L12 TiPd₃, +1.6% uniaxial strain parallel to [001]
functional: PBEsol
density: 10.49 g/cm3
⟨d_NN⟩: 2.720 angstrom
minimum first-shell distance around Ti: 2.720 angstrom
distance from titanium to the furthest atom in its first coordination sphere: 2.749 angstrom
mean transverse strain ε_trans: -0.530 %